Calculated properties

| Formula | Symmetry | Method | Result |
|---|---|---|---|
| LaPt5 | P6/mmm | r²SCAN | unit-cell volume 112.2 Å³; number of formula units Z 1 |
| SrCuAs | P63/mmc | r²SCAN | unit-cell volume 133.8 Å³; number of atoms in the cell 6 |
| bismuth sodium titanate | C2/m, monoclinic | MACE-MPA-0 (machine-learned potential) | unit-cell volume (20 atoms) 318.8 Å³ |
| Co3Ni4 intermetallic | C2/m, monoclinic | PBEsol | unit-cell volume (14 atoms) 145.1 Å³ |
| Cu2ZnGeSe3Te | Cm, monoclinic | PBEsol | unit-cell volume (Z = 2) 362.0 Å³ |
| stishovite (silica) | P42/mnm, tetragonal | r2SCAN+U | unit-cell volume 46.74 Å³; number of atoms in the cell 6 |
| Sn2ZrTiO6 | Pmm2 | r²SCAN | unit-cell volume 137.9 Å³; number of formula units Z 1; volume per atom 13.79 Å³ |
| TaNb14Fe | P4/mmm | r²SCAN | unit-cell volume (16 atoms) 281.9 Å³ |